Computed values

Calculations on the 119Sn Mössbauer spectrum of La6SnBi2Te3 (space group C2/m) with r2SCAN+rVV10 yield a Sn IS vs. CaSnO3 or SnO2 of 1.96 mm/s, a QS(Sn) of -0.13 mm/s, a Sn-site Vzz of 1.49 ×10²¹ V/m² and an EFG asymmetry parameter η at the Sn site of 0.47.
With DD-RSH-CAM, we obtain for the rubidium sodium cadmium phosphide RbNaCd2P2 (space group #99) a calculated minimum vertical band gap of 0.973 eV.
Calculations on intermetallic FeIr (space group #141) with r²SCAN yield an absolute value of the spin moment μS at the Fe site (SOC included) of 3.04 μ_B.
With r²SCAN, we obtain for intermetallic PaPu2Zn6 (space group #166) a spectral extent of optical hyperbolicity of 0.00 eV and an average interband contribution to Im(ε) in the 800–2500 nm range of 43.
Calculations on intermetallic Nb4V3Mo4 (space group #12) with r²SCAN yield a reflectance at 450 nm of 59 %, a reflectance at 550 nm of 62 %, a reflectance at 633 nm of 62 % and a reflectance at 650 nm of 62 %.
With GGA-PBEsol, we obtain for MgZn3Se4 (space group Cm) (Cm order with 46% unlike pairs) a calculated electronic band gap of 1.5 eV.
Calculations on intermetallic K3In4Bi4 (space group #139) with DFT-LDA yield a net magnetic moment μ of 0.0 μB per atom.
Calculations on Si0.07As0.13Te0.8 glass with r2SCAN+rVV10 (remark: a learned potential made the glass) yield a volumetric mass density of 5.298 g/cc, an elastic modulus (E) of 17.180 GPa, a mean coordination number (MCN) of 2.373, a mean bond distance of 2.706 Å and a formation energy per atom of 0.098 eV/atom.
Calculations on C9H7NO2 (space group #4) with r2SCAN+rVV10 yield an effective hole mass parallel to a of 1.4 mₑ and an effective mass of holes in the b direction of 18 mₑ.
Calculations on the (10-10) surface of wurtzite CdTe (space group P63mc) with r2SCAN+rVV10 yield a surface energy per unit area of 0.3 J m⁻².
With GGA-PBEsol, we obtain for a neutral scandium vacancy in intermetallic Sc2HfPt9 (space group #123) (24-atom cell) a density of states within about 0.4 eV of the Fermi energy of 0.675 states/eV per atom.
With GGA-PBEsol, we obtain for intermetallic AgCu2Ga (space group #187) an average volume per atom of 14 Å³/atom.
With PET-MAD-S 1.6+D3(BJ) (machine-learned potential), we obtain for Sc2CF2 (space group P-3m1) a lowest zone-center optical phonon frequency (negative if imaginary) of 188.3 cm^-1.
With GGA-PBEsol, we obtain for In2MgN6Si2Zn (space group #1) an electron effective mass of 0.25 mₑ.
Calculations on the rubidium zinc vanadium chloride RbZnVCl6 (space group #5) with r2SCAN+U+rVV10 yield a VB1–VB2 splitting in the spin channel of the VBM of 0.04 eV.
With r²SCAN, we obtain for the (102) surface plane of intermetallic Sc2NiAg (space group #123) (no spin) a work function Φ of 3.5 eV.
Calculations on intermetallic Zr2MoTc3 (space group #194) (spin-orbit: if heavy) with isotropic Eliashberg theory in r2SCAN yield a superconducting Tc within the isotropic approximation to Eliashberg theory of 18.9 K.
With HSE, we obtain for the sodium iron tin oxide Na2FeSnO4 (space group #10) a largest absolute integrated magnetization in any Fe atomic sphere of 3.50 μ_B.
With r2SCAN+rVV10 with HSE06 band edges, we obtain for rhombohedral aluminum carbide (0001) with a cubic lithium oxide (111) overlayer a valence band offset of Li2O with respect to Al4C3 of -3.82 eV and a conduction band offset of Li2O with respect to Al4C3 of 0.704 eV.
With r²SCAN, we obtain for Zr3NiPt2In2Sb (space group Imm2) an average volume per atom of 21 Å³/atom.
With r2SCAN+rVV10, we obtain for the potassium dysprosium magnesium chloride KDyMgCl6 (space group #163) an ab-plane hole mass of 13 mₑ and a c-axis hole mass mh,c of 3.8 mₑ.
Calculations on FePt3 (space group C2/m) with r²SCAN yield a Fe-3d N(EF) per eV per Fe atom of 0.67 and a Pt-5d N(EF) per eV per Pt atom of 0.74.
Calculations on the copper zirconium oxide CuZr2O5 (space group #2) with r2SCAN+U+rVV10 yield a ΔEf of -3.0 eV/atom.
With OFR2, we obtain for Br3F3InO3Sn5 (space group #1) (far pair) (remark: doubtful: it includes the strain energy of another functional's geometry) a defect pairing energy (negative when pairing is favourable) of -0.494 eV.
Calculations on MoRu4Al3 (space group Fmmm) with r²SCAN yield an average volume per atom of 14 Å³/atom.
With r²SCAN, we obtain for the (100) surface plane of bismuth ruthenium sulfide BiRuS (space group #61) a surface energy per unit area of 0.9 J m⁻².
Calculations on Rb2MnH5 (space group P4/mmm) with r²SCAN yield a Rb-site Vzz of 8.48 ×10²¹ V/m², an EFG asymmetry parameter η at the Rb site of 0.51, a size of the Rb NMR quadrupolar coupling CQ of 27.4 MHz, a Rb NQR frequency ν_NQR (highest line) of 14.3 MHz, a Mn-site Vzz of 1.19 ×10²¹ V/m² and an EFG asymmetry parameter η at the Mn site of 0.00.
Calculations on the lead titanium oxide Pb15TiO17 (space group #25) with r2SCAN+rVV10 yield a K0 of 39 GPa.
With r²SCAN, we obtain for MnCo2Ge (space group Fm-3m) (+2% biaxial strain in the (111) plane) a density of states within about 0.2 eV of the Fermi energy of 0.346 states/eV per atom, an average vF of 5.170 10⁵ m/s, a spin polarization ratio near the Fermi energy of 68.52 %, a largest local spin magnetic moment μ_spin of 3.303 μ_B, an elastic strain energy of 11.94 meV atom⁻¹ and a ⟨σ∥⟩ (tension positive) of 8.198 GPa. Experiment gives unstrained MnCo2Ge (L21, Fm-3m) an ordered moment of 3.6 μB (for Mn).
Calculations on Sr4RhGa3 (space group Pmm2) with r²SCAN yield an Im ε_inter at ħω = 0.5 eV of 37, an Im ε_inter at ħω = 0.75 eV of 34, an Im ε_inter at ħω = 1 eV of 29, an Im ε_inter at ħω = 1.25 eV of 15, an Im ε_inter at ħω = 1.5 eV of 17 and an Im ε_inter at ħω = 2 eV of 13.
With r2SCAN with spin–orbit coupling, we obtain for intermetallic V5Cr4Mn (space group #123) a magnetocrystalline anisotropy energy per unit volume of -0.046 MJ/m³, a MAE of -0.0036 meV per magnetic atom and a spin-only saturation magnetization μ₀M_s of 0.26 T.
With r2SCAN+rVV10, we obtain for tetragonal tungsten trioxide (001) on top of orthorhombic GeAsSe (001) a work of separation W_sep of 0.225 J m⁻², a minimum interfacial distance of 2.99 Å and an interface dipole potential of 0.656 eV.